MoB-type tungsten monoboride, single aluminum impurity atom
functional: r²SCAN
remark: it replaces W
dissolution energy at saturation: 0.64 eV
ΔV: -1.4 Å³ per solute atom

η-Ta2N3, single manganese impurity atom
functional: r²SCAN
remark: it replaces Ta
dissolution energy at saturation: 1.47 eV
ΔV: -1.3 Å³ per solute atom
μ_solute: 2.8 μ_B

Ti3ZnN (Pm-3m), single tellurium impurity atom
functional: r²SCAN
remark: it replaces Zn
dissolution energy at saturation: 2.14 eV
ΔV: 4.6 Å³ per solute atom

ScGe2 (Cmcm), dilute S solute
functional: r²SCAN
remark: it replaces Ge
dissolution energy at saturation: 1.52 eV
ΔV: -3.3 Å³ per solute atom

Eu3InO (Pm-3m), single selenium impurity atom
functional: r2SCAN+rVV10
remark: it replaces In
dissolution energy at saturation: 0.79 eV
ΔV: -8.6 Å³ per solute atom

pentatitanium trisilicide (P6_3/mcm), dilute B_Si defect
functional: r²SCAN
dissolution energy at saturation: 0.92 eV
ΔV: -7.2 Å³ per solute atom

SrCu4Sn2 (I4/mcm), single ruthenium impurity atom
functional: r²SCAN
remark: it replaces Cu
dissolution energy at saturation: 0.50 eV
ΔV: 3.0 Å³ per solute atom

NiPdGe (P4/nmm), single arsenic impurity atom
functional: r²SCAN
remark: it replaces Ge
dissolution energy at saturation: 0.12 eV
ΔV: 1.4 Å³ per solute atom

Mn2CoSn (Imm2), single niobium impurity atom
functional: r²SCAN
remark: it replaces Co
dissolution energy at saturation: -0.09 eV
ΔV: 9.3 Å³ per solute atom
μ_solute: 0.6 μ_B